Task: estimate the r²SCAN+rVV10 result for monoclinic CaH3SBr3 in Cm.
Answer: electron mass within layers 1.1 m_e, electron density of states mass 1.7 m_e, effective density of conduction states at 300 K 5.3e+19 per cm³, distance to the next conduction band 0.21 eV, hole mass 6.0 m_e and hole mass within layers 6.5 m_e

Q: What does r²SCAN+rVV10 give for ZnTe in R-3m?
A: The field gradient Vzz (Zn) is 1.28 ×10²¹ V/m², the field gradient's asymmetry (Zn) is 0.00, the quadrupole coupling size (Zn) is 3.76 MHz, the highest NQR line (Zn) is 1.13 MHz, the field gradient Vzz (Te) is 0.26 ×10²¹ V/m² and the field gradient's asymmetry (Te) is 0.00.

Q: What does r²SCAN+rVV10 with HSE06 band edges give for a Sb vacancy in stibnite Sb2S3 (direct coordinates 0.03 0.25 0.17, Wyckoff symbol 4c)?
A: The transition level above valence band (+3/+2) is 0.15 eV, the transition level below conduction band (+3/+2) is 1.68 eV, the transition level above valence band (+2/+1) is 0.27 eV, the transition level below conduction band (+2/+1) is 1.56 eV, the transition level above valence band (+1/-3) is 0.73 eV and the transition level below conduction band (+1/-3) is 1.09 eV.

Q: What does r²SCAN+rVV10 with HSE06 band edges give for Na3Sb(10-10) grown on YScO3(110)?
A: The valence offset (film less substrate) is 2.67 eV and the conduction offset (film less substrate) is -2.74 eV.

Q: What does r²SCAN+rVV10 give for monoclinic Ag5PdTe6 in C2/m?
A: The electrons per atom (filled shells, Ag 4d) is 9.8, the band centre from the Fermi level (filled shells, Ag 4d) is -4.55 eV, the electrons per atom (filled shells, Pd 4d) is 9.2, the band centre from the Fermi level (filled shells, Pd 4d) is -3.47 eV, the electrons per atom (filled shells, Te 5s) is 1.9 and the band centre from the Fermi level (filled shells, Te 5s) is -11.48 eV.

Task: estimate the DFT-r2SCAN result for orthorhombic ZnGaAl in Amm2.
Answer: mean Bader basin volume (Zn) 17.0 Å³, mean Bader basin volume (Ga) 18.9 Å³ and mean Bader basin volume (Al) 12.9 Å³

Q: What does DFT-r2SCAN give for orthorhombic Mg9Ni4In11 in Cmmm?
A: The energy of formation is -0.11 eV/atom.

Task: estimate the r²SCAN+rVV10 result for hexagonal WMo3Se4S4 in P-6m2.
Answer: shear modulus 38.3 GPa, Young's modulus 93.1 GPa, Poisson ratio 0.22, density 6.56 g/cm³, hydrostatic bulk modulus 39.9 GPa and universal anisotropy index 4.8

Task: estimate the DFT-r2SCAN result for hexagonal Zr3NiIrAuAl3 in P-6.
Answer: electrons per atom (filled shells, Au 5d) 9.5, band centre from the Fermi level (filled shells, Au 5d) -5.70 eV, electrons per atom (filled shells, Al 3p) 2.4 and band centre from the Fermi level (filled shells, Al 3p) -3.18 eV

Task: estimate the DFT-HSE06 result for orthorhombic PbReO4Cl in Pmn2_1.
Answer: calculated band gap 4.55 eV

Q: What does DFT-r2SCAN give for tetragonal Ca2MgCu4Si3 in P-4m2?
A: The shear modulus is 43.2 GPa, the Young's modulus is 111 GPa, the Poisson ratio is 0.29, the density is 4.37 g/cm³, the hydrostatic bulk modulus is 86.8 GPa and the universal anisotropy index is 0.29.

Task: estimate the DFT-r2SCAN result for tetragonal NbNi9In2 in P4/mmm.
Answer: electrons per atom (filled shells, Nb 4d) 4.4, band centre from the Fermi level (filled shells, Nb 4d) -3.40 eV, electrons per atom (filled shells, Ni 3d) 8.9, band centre from the Fermi level (filled shells, Ni 3d) -1.81 eV, electrons per atom (filled shells, In 5s) 1.3 and band centre from the Fermi level (filled shells, In 5s) -6.67 eV

Q: What does DFT-r2SCAN give for PdCu2Zn4 in I4/mmm?
A: The interband ε2 (0.5 eV) is 91, the interband ε2 (0.75 eV) is 56, the interband ε2 (1 eV) is 32, the interband ε2 (1.25 eV) is 28, the interband ε2 (1.5 eV) is 13 and the interband ε2 (2 eV) is 5.1.

Task: estimate the DFT-r2SCAN result for triclinic BiFeOTe2 in P1 (remark: metallic, and in good metals electrons carry most of the heat).
Answer: bulk over shear modulus 1.74, longitudinal sound speed 2.60 km/s, transverse sound speed 1.48 km/s, mean sound speed 1.65 km/s, Debye temperature 172 K and minimum lattice thermal conductivity 0.38 W/(m K)

Task: estimate the HSE06+SOC result for conduction-band electrons in hexagonal BaYZn3GaO7 in P6_3mc.
Answer: highest power factor over relaxation time (300 K) 2.4 ×10¹⁰ W/(m K² s), highest power factor over relaxation time (600 K) 6.6 ×10¹⁰ W/(m K² s) and highest power factor over relaxation time (900 K) 12 ×10¹⁰ W/(m K² s)

Task: estimate the DFT-r2SCAN result for tetragonal YSc2GaC in P4/mmm.
Answer: states at the Fermi level per eV per atom of its element (Y 4d) 0.11, states at the Fermi level per eV per atom of its element (Sc 3d) 0.16, states at the Fermi level per eV per atom of its element (Ga 4s) 0.001, states at the Fermi level per eV per atom of its element (Ga 4p) 0.048 and states at the Fermi level per eV per atom of its element (C 2p) 0.005